DFT results

When Cu2ZnO4 in Pbcm is calculated with r²SCAN, the hole mass (along a) is 1.3 m_e, the hole mass (along c) is 6.0 m_e and the hole mass (along b) is 6.9 m_e.
We ran r²SCAN on Ta9VO25 in I-4 and found that its hole mass (in the ab plane) is 7.4 m_e and its hole mass (along c) is 5.5 m_e.
We ran r²SCAN on LiLa2VO6 in P-1 and found that its hole mass (at 15° from [1−10]) is 1.5 m_e and its hole mass (at 15° from [110]) is 3.1 m_e.
We ran r²SCAN+U+rVV10 on triclinic NH4FeCl3 in #1 and found that its hole mass (along a) is 2.7 m_e and its hole mass (along [01−1]) is 40 m_e.